First-principles data

The (101) surface of orthorhombic TiNiSi (space group Pnma) (ending in TiSi over Ti) was studied in r2SCAN, where its tensile surface stress averaged over directions equals 1.3 N/m. Within r2SCAN, TiTbGe (space group No. 139) (spin-unpolarized) is found to have a shear modulus of 47.1 GPa and a Young's modulus of 121 GPa. NbTa₃Ti (space group No. 12) was studied in r2SCAN, where its shear modulus equals 50.0 GPa, its Young's modulus equals 137 GPa, its Poisson ratio equals 0.37, its density equals 12.7 g/cm³ and its hydrostatic bulk modulus equals 176 GPa. Holes in AgInO₅Se (space group No. 15) was studied in HSE06 with spin–orbit coupling, where its Seebeck coefficient at 900 K (doping 1e+18 per cm³) equals 796 μV/K, its Seebeck coefficient at 900 K (doping 1e+19 per cm³) equals 597 μV/K, its Seebeck coefficient at 900 K (doping 1e+20 per cm³) equals 400 μV/K and its Seebeck coefficient at 900 K (doping 1e+21 per cm³) equals 208 μV/K. Within r2SCAN+U, MnNi₄Ge₃O₁₂ (space group No. 148) is found to have a formation energy of -1.66 eV/atom. Within HSE06, Mn₄Na₈O₁₁ (space group No. 1) is found to have a sizes of the largest moments within atomic spheres (Mn) of 3.23 μB. Within r2SCAN+rVV10, glassy InGaZnOx (In:Ga:Zn = 38:33:29) (remark: a learned potential made the glass) is found to have a mean Born charge (Ga) of 2.94 e, a mean Born charge (In) of 3.23 e, a mean Born charge (O) of -2.08 e and a mean Born charge (Zn) of 2.16 e. glassy Ge₀.₇₃Si₀.₁₁Zn₀.₁Ti₀.₀₆O₁.₉ was studied in r2SCAN+rVV10 (remark: a learned potential made the glass), where its harmonic heat capacity (500 K) equals 0.642 J/(g K) and its harmonic heat capacity (600 K) equals 0.671 J/(g K).